Ag₅Bi₂Cu [Pmm2, No. 25] by PW91 → cell volume V 166.1 Å³, number of atoms in the cell 8
CaMoO₃ [Pnma, No. 62] by DFT (PBEsol) → cell volume V (20 atoms) 231.6 Å³
AuCu3-type YTl3 [Pm-3m] by DFT (PBE) → cell volume V 109.9 Å³, number of atoms in the cell 4
AsBiO₆Sr₂ [I4/m, No. 87] by DFT (PBE) → cell volume V (20 atoms) 281.8 Å³